When orthorhombic ordered Mg0.5Zn0.5Al (#63) is calculated with r²SCAN, the volume of the conventional unit cell is 278.9 Å³ and the number of atoms in the cell is 16.